Calculated properties

B37N35 in Cm
functional: DFT (r2SCAN)
unit cell volume (Z = 2): 1358 Å³